Within DFT-r2SCAN, Mg2FeZnGe2 (P4/nmm) is found to have a volume per atom of 17.1 Å^3/atom.